DFT results

According to HSE06+SOC, p-type conduction in MgSrBaAsP in Cmc2<sub>1</sub> has a thermoelectric power at 300 K and a carrier density of 1e+18 cm⁻³ of 472 μV K⁻¹, a thermoelectric power at 300 K and a carrier density of 1e+19 cm⁻³ of 283 μV K⁻¹, a thermoelectric power at 300 K and a carrier density of 1e+20 cm⁻³ of 135 μV K⁻¹ and a thermoelectric power at 300 K and a carrier density of 1e+21 cm⁻³ of 40 μV K⁻¹.
At the r2SCAN+rVV10 level, UHgCl<sub>4</sub> in C2/c shows a d<sub>NN</sub>(U–Cl) of 2.51 Å and a d<sub>NN</sub>(Hg–Cl) of 3.61 Å.